crystal, symmetry, case, method, total magnetic moment per atom [μB/atom]
Cl6PuTl2, "C2/m, #12", -, r2SCAN+rVV10, 0.44
B2SeS2, C2/c, -, r2SCAN+rVV10, 0.00
Co2FeNPt, "P4/mmm, #123", "biaxial ε∥ = +2%, (001) plane", TPSS, 1.27
HfRu2Ta, "P4/mmm, #123", -, r2SCAN, 0.09